Simulation summary

Calculations on rhombohedral S2W with GFN1-xTB (tight binding) (remark: doubtful: it relaxed to a cell whose proportions differ from the given one's by over 8%) yield a volume of the unit cell (hexagonal axes) of 152.5 Å³ and a number of formula units Z of 3.
With bond-order (force field), we obtain for ordered CdSe0.5Te0.5 (R3m) a unit cell volume (hexagonal axes, 12 atoms) of 367.9 Å³.
With HSE06, we obtain for BaHHgSb (P4/nmm) a volume of the conventional unit cell (8 atoms) of 200.7 Å³ and a volume per atom of 25.08 Å³.
Calculations on AsLi5O (Ama2) with r2SCAN+rVV10 yield a volume of the unit cell of 343.3 Å³ and a number of atoms in the cell of 28.
With AM05, we obtain for MoO2V (R-3m) a unit-cell volume (hexagonal axes, 12 atoms) of 124.1 Å³ and a volume per atom of 10.35 Å³.
Calculations on CaTe (P63/mmc) with PBEsol yield a unit cell volume (4 atoms) of 126.1 Å³.
Calculations on Co2Cu (C2/m) with MACE-MPA-0 (machine-learned potential) yield a volume of the conventional unit cell (12 atoms) of 135.6 Å³.
With MACE-MPA-0 (machine-learned potential), we obtain for Rb2PtH6 (Fm-3m) a volume of the unit cell (Z = 4) of 611.2 Å³.
Calculations on AlGa2P3 (Cc) with PET-OMAD-S (machine-learned potential) yield a cell volume V (24 atoms) of 485.5 Å³.
With SCAN, we obtain for Al5CoTi (P4/mmm) a cell volume (Z = 1) of 104.5 Å³.
Calculations on Sc4MoWO12 (Amm2) with PBEsol yield a volume of the conventional unit cell of 432.3 Å³ and a number of formula units Z of 2.
With HSE06, we obtain for CdMgSe2 (Amm2) a unit cell volume of 466.6 Å³ and a number of formula units Z of 4.
Calculations on AlF6W (Fm-3m) with PBEsol yield a cell volume of 456.0 Å³ and a number of atoms in the cell of 32.
With AM05, we obtain for Fe3Si (Fm-3m) a unit-cell volume (16 atoms) of 168.7 Å³.
With PBE, we obtain for Ag a volume of the conventional unit cell of 71.14 Å³ and a number of atoms in the cell of 4.
Calculations on BaMgSiO4 (P63) with r2SCAN yield a volume of the unit cell (14 atoms) of 211.5 Å³.